| Compound | Space group | Functional | Remark | Result |
|---|---|---|---|---|
| Ni2B | P6222 | r²SCAN | - | net moment per formula unit 0.00 μB |
| monoclinic Ca5VO6 | C2/m, #12 | GGA-PBEsol | not the ground state | magnetic moment 3.0 μB per formula unit |
| monoclinic Li2HfO3 | C2/m, #12 | r²SCAN | - | total magnetic moment 0.00 μB per formula unit |
| cubic CaMn3O4 | Pm-3m, #221 | r2SCAN+U | - | net magnetic moment 0.00 μB/formula unit |